DFT results

We ran r2SCAN meta-GGA on orthorhombic TiNiAu2 (Pmmn, No. 59) and found that its magnetic moment is 0.0 Bohr magnetons per atom.
We ran r2SCAN meta-GGA on monoclinic Sc6IrZn3 (P21/m, No. 11) and found that its magnetic moment is 0.1 Bohr magnetons per atom.
We ran PBEsol+SOC on trigonal KNiAu3C6N6 (P312, No. 149) and found that its magnetic moment is 0.1 Bohr magnetons per atom.
When monoclinic In2Se5 (C2/m, No. 12) is calculated with rev-vdW-DF2, the magnetic moment is 0.0 Bohr magnetons per atom.
When hexagonal MgCo5 (P-62m, No. 189) (on the lattice of MgRh5) is calculated with r2SCAN meta-GGA (remark: doubtful: a control may not isolate what it is meant to, or may not be quite as described), the magnetic moment is 1.5 Bohr magnetons per atom.
When orthorhombic Y6IrS4 (Cmcm, No. 63) is calculated with r2SCAN meta-GGA, the magnetic moment is 0.0 Bohr magnetons per atom.
When tetragonal Ba2CuScO4 (P4/mmm, No. 123) is calculated with r2SCAN meta-GGA, the magnetic moment is 0.0 Bohr magnetons per atom.
When rhombohedral Ta6Al7 (R-3m, No. 166) is calculated with r2SCAN meta-GGA, the magnetic moment is 0.0 Bohr magnetons per atom.